DFT results

DD-RSH-CAM gives a Te-for-Cl substitution (site 2 of 3) in monoclinic Hg3HfS2Cl6 (P21/c) (1 in 24) (remark: doubtful) a calculated largest eigenvalue gap in the neighborhood of the Fermi level of 2.293 eV.
r2SCAN predicts that cubic Rb2CeNpO6 (Fm-3m) has a formation enthalpy of -2.97 eV atom⁻¹.
r2SCAN predicts that hexagonal Sc3Zr3RuTe2 (P-62m) has a formation enthalpy of -0.73 eV atom⁻¹.
r2SCAN+rVV10 predicts that Cu3TaTe2Se2 (Cmm2) has a zz component of the Ta electric-field-gradient tensor in its principal axis system of 3.58 ×10²¹ V/m², an EFG asymmetry parameter η at the Ta site of 0.52, a Ta quadrupolar coupling constant CQ (absolute value) of 274 MHz, a highest ν_NQR(Ta) of 57.2 MHz, a zz component of the Te electric-field-gradient tensor in its principal axis system of -9.23 ×10²¹ V/m² and an EFG asymmetry parameter η at the Te site of 0.11.